| Formula | Space group | Theory | Energy above the convex hull [meV/atom] | Cohesive energy of the solid [eV/atom] | Density of states at the Fermi energy [per eV per atom] | Bare Sommerfeld coefficient [mJ/(mol K²)] | Mass per unit volume [g/cm³] |
|---|---|---|---|---|---|---|---|
| LaCu₂Ga | R3̄m | DFT (r2SCAN) | 46 | 3.99 | 0.67 | 6.28 | 7.15 |